Simulation summary

| formula | symmetry | theory | result |
|---|---|---|---|
| V2Cl3F | C2/m | r2SCAN+U+rVV10 | ΔE_hull 52 meV atom⁻¹; ρ 2.98 g/cm^3 |
| Zn3AuSr4 | Pmm2 | PBEsol | mean density of states in a window of roughly ±0.2 eV centred on EF 0.771 states/eV per atom; shear modulus (VRH average) 12.47 GPa; Hill Young's modulus EH 32.86 GPa; Voigt-Reuss-Hill Poisson ratio ν_VRH 0.317; vL (polycrystal) 2.990 km s⁻¹; isotropic aggregate VS 1.546 km s⁻¹ |